Calculated properties

When Fe2 Mo1 N1 Sc1 (P4/mmm, No. 123) is calculated with r²SCAN+SOC (remark: not the ground state), the net moment m per formula unit is 4.24 μB.

We ran r²SCAN+rVV10 on Bi1 Li2 Na1 (Fm-3m, No. 225) and found that its net moment m per formula unit is 0.00 μB.